Computed values

orthorhombic LuPd$_5$Ge$_2$ (#71); PET-OMat-S (machine-learned potential); V/N 17 Å³ per atom
orthorhombic La$_4$N$_2$S$_3$ (#58); r2SCAN; elastic stiffness constant C$_{11}$ 43.6 GPa; elastic stiffness constant C$_{12}$ 51.7 GPa; elastic stiffness constant C$_{13}$ 44.7 GPa; elastic stiffness constant C$_{22}$ 143 GPa; elastic stiffness constant C$_{23}$ 64.4 GPa; elastic stiffness constant C$_{33}$ 147 GPa
hexagonal Sr$_3$SbBO$_3$ (#194), Va$_\text{Sb}$; r2SCAN with HSE06 band edges; no. of unpaired electrons for defect charge +2 1; no. of unpaired electrons for defect charge +1 0.00; no. of unpaired electrons for defect charge 0 1; no. of unpaired electrons for defect charge -1 2
orthorhombic NaLaAu$_2$As$_2$ (#58); r2SCAN+rVV10; D$_{calc}$ 8.61 g/cm3; decomposition energy (negative if stable) 8 meV/atom; atomization energy per atom 4.03 eV per atom; density of states at the Fermi level 0.05 per eV per atom
Nb3Rh4Pd (Pmma); r2SCAN; Nb 4d PDOS at E$_F$ (states/eV/Nb atom) 0.72; Rh 4d PDOS at E$_F$ (states/eV/Rh atom) 0.54; Pd 4d PDOS at E$_F$ (states/eV/Pd atom) 0.35
PtAl6Si2 (P-62m); MS-B86bl; V/N 16 Å³ per atom
orthorhombic Ti$_6$PtC$_4$ (#63); r2SCAN; absorption cross section per particle volume (C$_{abs}$/V) for a small sphere immersed in water, 400 to 700 nm 13 μm²/μm³; absorption cross section per particle volume (C$_{abs}$/V) for a small sphere immersed in water, 700 to 1350 nm 6.0 μm²/μm³
Y5Si3N9 (Cmce); r2SCAN; V/N 13 Å³ per atom
Ni5InSe8 (F-43m); r2SCAN; V$_{zz}$ at the In nucleus 0.00 ×10²¹ V/m²
Fe$_3$Si contact on ZnS(110); r2SCAN with HSE06 band edges (remark: this method failed a lab check: a barrier's change between two contacts on one III–V crystal; this method failed a lab check: a barrier's change between two nitrides or other such compounds on Si or Ge); n-type barrier height 1.95 eV; p-type barrier height 1.41 eV
monoclinic Sn$_3$Se$_2$S$_2$ (#12); r2SCAN+rVV10; n-type DOS effective mass 0.58 m0; conduction band effective density of states N$_c$ at 300 K 1.1e+19 cm^-3; energy separation between the two lowest conduction bands 2.16 eV; hole effective mass m$_p$* 0.99 m0; hole DOS mass m$_{dh}$ 1.6 m0; N$_V$ (300 K) 5e+19 cm^-3
Ga2GeO5 (Cmcm), Ga on Ge's site; r2SCAN with HSE06 band edges; no. of unpaired electrons for defect charge +2 1; no. of unpaired electrons for defect charge +1 0.00; no. of unpaired electrons for defect charge 0 1; no. of unpaired electrons for defect charge -1 0.00
monoclinic SbP$_2$O$_6$F (#15); r2SCAN; V$_{zz}$ at the F nucleus 14.2 ×10²¹ V/m²; electric field gradient asymmetry η at the fluorine nucleus 0.02
rhombohedral Ca$_3$Cu$_2$Zn$_7$ (#166); r2SCAN; formation energy from the elements -0.2 eV per atom
α-aluminium oxide (#167), Mg$_\text{Al}$–N$_\text{O}$ complex; HSE06; spin magnetic moment in the +3 charge state 1 μ_B; spin magnetic moment in the +2 charge state 0 μ_B; spin magnetic moment in the +1 charge state 1 μ_B; spin magnetic moment in the 0 charge state 2 μ_B; spin magnetic moment in the -1 charge state 1 μ_B
monoclinic BaAg$_2$SiTe$_3$S (#8); r2SCAN; Kurtz–Perry effective second-harmonic generation coefficient d$_{KP}$ 25.3 pm/V; maximum SHG coefficient d for parallel pump and harmonic polarizations 57.0 pm/V; nonlinear optical Miller delta δ$_M$ 0.090 pm/V
orthorhombic Ca$_8$Si$_{11}$ (#44); r2SCAN; unscreened intraband plasma energy 2.12 eV; smallest principal value of unscreened ħω_p 1.24 eV; lowest plasmon energy ħω_pl 14.36 eV; solar absorptance of an opaque sample 56 %; visible transmittance T$_{vis}$ at a film thickness of 10 nm 36 %; spectral extent of optical hyperbolicity 0.00 eV
CeCoAs2 (P4/nmm), on the lattice of CePdAs2; PBEsol; net magnetization 0.1 μB per atom
rhombohedral CaNiF$_6$ (#148); G0W0+BSE; E$_X$ (lowest bright state) 3.046 eV
HfSiS(001)/rhombohedral GeTe(11$\bar{2}$0) stack; r2SCAN+rVV10 (remark: this method failed a lab check: work of separation); W$_{sep}$ 0.346 J/m^2
LiBaYSe3 (Cmcm); AMSET (on r2SCAN's bands); μ$_n$ (photodiode) 25.3 cm²/(V s); photodiode hole mobility μ$_h$ 12.3 cm²/(V s)
tetragonal SrMg$_2$Ag$_4$ (#139), [110] axis strained uniaxially by +3%; r2SCAN; average lateral strain -0.854 %
monoclinic FeInAlF$_6$ (#5); r2SCAN+U; elastic stiffness constant C$_{46}$ 3.7 GPa
rhombohedral CrVSe$_3$ (#148); r2SCAN with spin–orbit coupling; local orbital moment on V for spin quantisation along the a axis -0.034 μ_B